First-principles data

Calculations on IrF3 in Fd-3m (at 300 K) with DFT (r2SCAN) yield a median phonon mean free path for heat conduction of 19 nm, a median heat-carrier speed of 2.0 km/s and a median phonon scattering time for heat-carrying modes of 9.4 ps.
Calculations on dolomite-type SrMg(CO₃)₂ (at T = 300 K) with DFT (r2SCAN) yield a median phonon mean free path for heat conduction of 4.9 nm and a median heat-carrier speed of 3.0 km/s.
With r2SCAN+rVV10, we obtain for Al1 Cu2 Ga1 Te4 in #82 (at T = 300 K) a median phonon mean free path for heat conduction of 270 nm, a median heat-carrier speed of 2.1 km/s and a median phonon scattering time for heat-carrying modes of 110 ps.
Calculations on nickelous sulfate (NiSO₄) in #31 (at T = 300 K) with r2SCAN+U yield a median phonon mean free path for heat conduction of 28 nm, a median heat-carrier speed of 3.4 km/s and a median phonon scattering time for heat-carrying modes of 7.6 ps.
With DFT (r2SCAN), we obtain for Rh2O3(III)-type diindium trioxide (at T = 600 K) a median phonon mean free path for heat conduction of 35 nm, a median heat-carrier speed of 2.9 km/s and a median phonon scattering time for heat-carrying modes of 11 ps.
With DFT (r2SCAN), we obtain for tristrontium aluminate (Sr₃Al₂O₆) in #139 (at T = 600 K) a median phonon mean free path for heat conduction of 7.6 nm, a median heat-carrier speed of 3.7 km/s and a median phonon scattering time for heat-carrying modes of 2.3 ps.
With DFT (r2SCAN), we obtain for O6 Ru2 Sr1 in #162 (at T = 600 K) a median phonon mean free path for heat conduction of 9.3 nm, a median heat-carrier speed of 2.6 km/s and a median phonon scattering time for heat-carrying modes of 3.9 ps.
Calculations on TiSnO4 in I-4m2 (at 600 K) with DFT (r2SCAN) yield a median phonon mean free path for heat conduction of 7.6 nm, a median heat-carrier speed of 3.3 km/s and a median phonon scattering time for heat-carrying modes of 1.9 ps.
Calculations on Ba2 Cl1 P7 in #11 (at T = 300 K) with r2SCAN+rVV10 yield a median phonon mean free path for heat conduction of 8.0 nm, a median heat-carrier speed of 2.1 km/s and a median phonon scattering time for heat-carrying modes of 4.6 ps.
Calculations on NbCoSn half-Heusler (at T = 600 K) with DFT (r2SCAN) yield a median phonon mean free path for heat conduction of 27 nm, a median heat-carrier speed of 3.0 km/s and a median phonon scattering time for heat-carrying modes of 6.8 ps.
Calculations on NaLi3GeO4 in I41/a (at 300 K) with DFT (r2SCAN) yield a median phonon mean free path for heat conduction of 17 nm, a median heat-carrier speed of 3.3 km/s and a median phonon scattering time for heat-carrying modes of 4.4 ps.
With DFT (r2SCAN), we obtain for Ba1 Co1 Nd2 S5 in #140 (at T = 600 K) a median phonon mean free path for heat conduction of 8.1 nm, a median heat-carrier speed of 2.4 km/s and a median phonon scattering time for heat-carrying modes of 3.3 ps.